First-principles data

When RbInP (C2/m) is calculated with r2SCAN+rVV10, the volume of the unit cell (Z = 4) is 366.5 Å³.

We ran GGA-PBEsol on VTa8 (I4/mmm) and found that its cell volume is 309.2 Å³ and its number of atoms in the cell is 18.